Computed values

According to r²SCAN, MgMnPd2 (space group Pmma) has an E_hull (compound itself excluded from the hull) of 107 meV/atom and a density of states at the Fermi level of 0.31 per eV per atom.
According to r2SCAN+rVV10, a-HfO2-ZrO2-La2O3 (23.1 mol% ZrO2 and 9.9 mol% La2O3, balance HfO2) (remark: a learned potential made the glass) has an amorphous limit of thermal conductivity (Cahill–Pohl) at 300 K of 0.86 W/m·K, a Cahill-Pohl lower limit to the thermal conductivity at high T of 0.95 W/m·K, a longitudinal acoustic velocity of 4.68 km/s and a shear wave velocity of 2.41 km/s.